{"formula": "Pt2BaSe3", "sg": "P41212, No. 92", "xc": "r2SCAN+rVV10", "electric field gradient V_zz at Ba [×10²¹ V/m²]": 4.23, "Ba quadrupolar asymmetry parameter η_Q": 0.79, "magnitude of the Ba quadrupole coupling constant [MHz]": 24.1, "highest nuclear quadrupole resonance frequency of barium [MHz]": 13.3}
{"formula": "CaAuLi", "sg": "Imm2", "case": "at 4.5 GPa", "xc": "PBEsol", "frequency of the lowest Γ-point optical mode (negative values denote imaginary frequencies) [cm⁻¹]": 56.44}
{"formula": "Ba4CaSe5", "sg": "R-3m", "xc": "PBEsol", "bulk modulus K [GPa]": 42}
{"formula": "monoclinic bismuth titanate", "xc": "r2SCAN", "mean Bi Bader volume [Å^3]": 17.7, "mean Ti Bader volume [Å^3]": 7.1, "mean O Bader volume [Å^3]": 12.8}
{"formula": "gamma titanium aluminide", "xc": "MS2", "volume per atom [Å³/atom]": 16}
{"formula": "C8H16CaO9P2", "sg": "C2/c, No. 15", "xc": "r2SCAN+rVV10", "E_form [eV/atom]": -1.0}
{"formula": "TaCo2SbO6", "sg": "R3, No. 146", "xc": "r2SCAN+U+rVV10", "net magnetic moment μ [Bohr magnetons per atom]": 0.0}
{"formula": "Ta3SiC", "sg": "Cmcm, No. 63", "xc": "r2SCAN", "bulk modulus K [GPa]": 256}
{"formula": "Mo2MgBa3O9", "sg": "C2, No. 5", "xc": "r2SCAN+U", "mean force-constant self-term for Ba [N/m]": 114, "mean force-constant self-term for Mg [N/m]": 136, "mean force-constant self-term for Mo [N/m]": 505, "mean force-constant self-term for O [N/m]": 175}
{"formula": "stannite-type ZnCu2SiTe4", "case": "substitutional Zr impurity at the Cu site, substituted fraction x = 1/10", "xc": "PBEsol", "calculated widest gap in the density of states around E_F [eV]": 0.227, "calculated HOMO-LUMO gap [eV]": 0.000, "lab value": "undoped ZnCu2SiTe4 (stannite, I-42m): band gap = 1.47 eV (300 K, direct)"}
{"formula": "Fr2NaYbF6", "sg": "Fm-3m", "xc": "r2SCAN shifted to the HSE06 gap", "long-wavelength limit of the optical refractive index n_∞": 1.46, "electronic dielectric constant": 2.12, "real part of the complex refractive index at 589 nm": 1.46, "Abbe's number": 150, "threshold energy for direct absorption of 1 per micrometer [eV]": 8.55, "calculated absorption onset relative to the band gap [eV]": 1.96}
{"formula": "zinc-blende gallium(III) arsenide", "sg": "F-43m, No. 216", "case": "H interstitial next to a missing As atom", "xc": "HSE06", "remark": "v_As–H_i(-2) can rearrange into a lower defect; v_As–H_i can rearrange into a lower defect", "transition level (2-/0) above E_v [eV]": 1.11, "transition level (2-/0) below E_c [eV]": 0.24}
{"formula": "Pb3P2Se6", "sg": "P-3", "case": "+2% uniaxial strain along [1-100], other dimensions held", "xc": "HSE06", "calculated E_g^dir [eV]": 1.868, "strain energy [meV/atom]": 1.688, "σ_uniaxial (tensile > 0) [GPa]": 0.964}
{"formula": "Ga2PdRh3", "sg": "P2/m, No. 10", "xc": "PBEsol", "DOS near E_F (about ±0.2 eV) [states/eV per atom]": 0.688, "VRH shear modulus G [GPa]": 83.40, "aggregate Young's modulus Y (VRH) [GPa]": 222.3, "Hill-averaged Poisson ratio": 0.333, "longitudinal acoustic velocity (polycrystalline average) [km s⁻¹]": 5.450, "polycrystalline shear wave velocity [km s⁻¹]": 2.727}
{"formula": "Al3Si2O10H3", "sg": "P-1, No. 2", "xc": "r2SCAN", "electron DOS effective mass [m_e]": 0.43, "conduction band effective density of states N_c at room temperature [cm⁻³]": 7.1e+18, "CB1–CB2 separation [eV]": 2.55, "hole mass [m_e]": 4.5, "hole density-of-states effective mass [m_e]": 5.9, "300 K effective density of valence-band states N_V [cm⁻³]": 3.6e+20}
{"formula": "LaPbRbBr6", "sg": "P-31c, No. 163", "xc": "r2SCAN+SOC", "VB spin splitting [meV]": 0.00, "valence-band spin-splitting constant [eV Å]": 0.00, "CB spin splitting [meV]": 0.00, "SOC-induced spin-splitting parameter α (conduction band) [eV Å]": 0.00}
{"formula": "C10H8N2O", "sg": "P-1, No. 2", "xc": "HSE06", "calculated E_gap [eV]": 3.2}
{"formula": "calcium pyroniobate", "sg": "P-1, No. 2", "xc": "r2SCAN", "remark": "without LO-TO splitting", "top zone-centre optical mode [cm⁻¹]": 867}
{"formula": "GaFe6Ge", "sg": "P-6m2, No. 187", "xc": "r2SCAN", "average QTAIM charge of Fe [e]": 0.10, "average QTAIM charge of Ga [e]": -0.12, "average QTAIM charge of Ge [e]": -0.47}
{"formula": "Fe3Ba3N5", "sg": "P-1, No. 2", "xc": "r2SCAN", "maximum atomic magnetic moment μ_max [Bohr magnetons]": 2.75, "volume magnetization μ_0M [T]": 0.00, "absolute value of the spin polarization at E_F [%]": 0.00}
{"formula": "Al2Ga2Ba", "sg": "P4/nmm, No. 129", "xc": "r2SCAN", "bulk modulus K [GPa]": 55}
{"formula": "InHoBa3S6", "sg": "R-3c, No. 167", "xc": "r2SCAN+rVV10", "volume per atom [Å³/atom]": 26}
{"formula": "InIrNiSc", "sg": "F-43m, No. 216", "xc": "r2SCAN", "remark": "metallic, and in good metals electrons carry most of the heat", "Pugh's ductility index (B/G)": 5.78, "longitudinal speed of sound [km s⁻¹]": 4.30, "transverse elastic wave velocity v_t [km s⁻¹]": 1.61, "mean sound speed [km s⁻¹]": 1.83, "Debye temp. [K]": 216, "minimum lattice contribution to the thermal conductivity [W/m-K]": 0.66}
{"formula": "Al7RhLa2", "sg": "P-4m2, No. 115", "xc": "r2SCAN", "electric field gradient V_zz at La [×10²¹ V/m²]": 3.08, "La quadrupolar asymmetry parameter η_Q": 0.73, "magnitude of the La quadrupole coupling constant [MHz]": 15.3, "highest nuclear quadrupole resonance frequency of lanthanum [MHz]": 3.10, "electric field gradient V_zz at Rh [×10²¹ V/m²]": -3.15, "Rh quadrupolar asymmetry parameter η_Q": 0.00}